First-principles data

| compound | space group | case | method | E$_{vac}$ − E$_{VBM}$ [eV] |
|---|---|---|---|---|
| Cd2HgSSe2 | P3m1 | (11-20) surface, 4.3 Å film | PBEsol | 5.64 |
| α'-distrontium silicate(010) | - | O termination above Sr$_{2}$SiO$_{2}$, from the bulk band edges | HSE06 | 6.42 |
| Ba$_{2}$La$_{2}$CoTe$_{2}$O$_{12}$(01-15) | R-3, rhombohedral | O (out of TeO$_{3}$) termination above LaO$_{2}$, Ba, O, TeO$_{2}$ (out of TeO$_{3}$), Co, TeO$_{3}$, O, Ba, LaO$_{2}$, LaO$_{2}$, Ba, O, TeO$_{3}$ and Co, from the bulk band edges | HSE06 | 6.04 |
| SnSiS$_{3}$(110) | P2$_{1}$/c, monoclinic | S (out of 3 S) termination above S, S (out of SnS), Si, Si, S, Sn (out of SnS), 2 S (out of 3 S) and Sn, from the bulk band edges | HSE06 | 6.51 |
| M-LiTa$_{3}$O$_{8}$(110) | - | O termination above O, from the bulk band edges | HSE06 | 10.18 |
| NiV$_{2}$O$_{6}$ (nickel(II) metavanadate) | P-1, triclinic | (010) slab, 3 O termination above V, from the bulk band edges | r2SCAN+U | 7.90 |
| cadmium tin diphosphide chalcopyrite(110) | - | - | r2SCAN | 5.48 |
| Ca5P3H | P63/mcm | (10-10) surface, ending in P over Ca, from the bulk band edges | r2SCAN | 4.10 |
| Pb$_{3}$SnTe$_{4}$(010) | Pmn2$_{1}$, orthorhombic | Te termination above Sn, from the bulk band edges | r2SCAN+rVV10 | 4.59 |
| Cu2NiMn3O8 | R-3m | (01-12) surface, ending in 2 O over NiMn, from the bulk band edges | r2SCAN | 5.31 |
| CaSc$_{2}$Te$_{4}$(111) | P2/m, monoclinic | - | r2SCAN+rVV10 | 5.11 |
| antifluorite dirubidium selenide(111) | Fm-3m, cubic | Rb termination above Se, from the bulk band edges | HSE06 | 3.56 |
| RhPS(001) | Pca2$_{1}$, orthorhombic | S termination above Rh, from the bulk band edges | r2SCAN | 5.72 |
| LiNi$_{3}$AlO$_{5}$(151) | C2/m, monoclinic | - | r2SCAN | 4.73 |
| Ba$_{2}$TaO$_{3}$N(011) | Cmcm, orthorhombic | Ba$_{2}$TaO$_{3}$N termination above Ba$_{2}$TaO$_{3}$N, from the bulk band edges | r2SCAN | 3.27 |
| perovskite potassium trifluoronickelate(210) | Pm-3m, cubic | KF termination above NiF$_{2}$, from the bulk band edges | r2SCAN+U | 6.41 |
| Cu3(AsO4)2 | P-1 | (100) surface, ending in half a plane of Cu over O, O, Cu, O and As, from the bulk band edges | r2SCAN | 6.96 |
| α-SrSiO3 | C2/c | (110) surface, ending in half a plane of Sr over O, from the bulk band edges | HSE06 | 6.89 |
| VOF$_{2}$ (vanadium(IV) oxyfluoride) | Imm2, orthorhombic | two-dimensional (2D) nanosheet, 2 layers | rev-vdW-DF2 | 6.74 |
| Ba3(BO3)2 | R-3c | (10-11) surface, ending in O over BaBO, from the bulk band edges | r2SCAN | 4.08 |
| PBr$_{7}$ (tetrabromophosphonium tribromide) | Pnma, orthorhombic | (110) slab, Br termination above half a layer of Br, Br, P, half a layer of Br, 2 Br and Br, from the bulk band edges | HSE06 | 6.75 |
| Ge$_{3}$SeS$_{2}$(100) | P2$_{1}$/m, monoclinic | Ge termination above Se and GeS, from the bulk band edges | HSE06 | 4.60 |
| skutterudite Co$_{2}$Ge$_{3}$S$_{3}$(10-11) | - | GeS$_{2}$ termination above Ge, from the bulk band edges | HSE06 | 4.85 |
| Al$_{2}$SnTe(101) | I-42d, tetragonal | half a layer of Al termination above Te, from the bulk band edges | HSE06 | 4.90 |
| Ca$_{7}$CuPt$_{2}$O$_{12}$(001) | C2, monoclinic | O termination above 2 Ca, from the bulk band edges | r2SCAN | 3.57 |
| MgCdGe$_{2}$As$_{4}$(001) | I-4, tetragonal | half a layer of As termination above MgGe, from the bulk band edges | r2SCAN+rVV10 | 5.26 |
| anti-K2NiF4-type Ca$_{4}$P$_{2}$O(103) | - | half a layer of Ca termination above P, from the bulk band edges | r2SCAN | 2.22 |
| LiCaGaF$_{6}$(11-20) | P312, trigonal | 7.6 Å film | r2SCAN+D3(BJ)-ATM+SOC | 8.78 |
| Ca$_{4}$P$_{2}$Te(110) | I-42d, tetragonal | half a layer of Ca termination above P, Ca, Te, Ca, P, 2 Ca and P, from the bulk band edges | HSE06 | 3.37 |
| Sr$_{4}$SnSe$_{5}$(110) | I4, tetragonal | SnSe termination above SrSe, from the bulk band edges | HSE06 | 5.44 |
| Rb$_{2}$NaMoF$_{6}$(100) | Fm-3m, cubic | half a layer of Rb termination above F, from the bulk band edges | HSE06 | 3.88 |
| ScInSe$_{2}$(11-20) | R3m, rhombohedral | 3.8 Å film | HISS+SOC | 6.14 |